Simulation summary

HYSe$_2$ in R3m
functional: WC
remark: doubtful: it includes the strain energy of another functional's geometry
E$_f$: -0.80 eV per atom

BiIn2GaS6 in P21/m
functional: r2SCAN+rVV10
volume: 23.3 A^3/atom

InBiSe$_3$ in Cmc2$_1$
functional: HSE06 + spin-orbit coupling
undoped electrical conductivity over relaxation time at 600 K: 5.5e-05 ×10¹⁸ per Ω m s
undoped electrical conductivity over relaxation time at 900 K: 0.0048 ×10¹⁸ per Ω m s

Zn$_4$Cu$_4$Pt in I4/mmm
functional: r²SCAN
EFG V$_{zz}$ (Cu): -2.52 ×10²¹ V/m²
(V$_{xx}$ − V$_{yy}$)/V$_{zz}$ at the Cu site: 0.61
magnitude of the Cu quadrupole coupling constant: 13.4 MHz
frequency of the uppermost Cu NQR line: 7.10 MHz
EFG V$_{zz}$ (Zn): 1.42 ×10²¹ V/m²
(V$_{xx}$ − V$_{yy}$)/V$_{zz}$ at the Zn site: 0.78